formula; symmetry; system; functional; work function φ [eV]
TaNiGe; #62; (100) surface plane, film 12.4 angstroms in thickness; DFT (LDA); 4.86